Calculated properties

Bi2FeGaO6 (Pc); r²SCAN+U; largest e33 over all crystal orientations: 5.16 C m⁻²; d33,max: 135.0 pC/N; largest shear component of the piezoelectric tensor dij: 264.1 pC/N; hydrostatic piezoelectric charge coefficient: 31.1 pC/N; max. clamped-film piezoelectric constant e31,f: 7.39 C m⁻²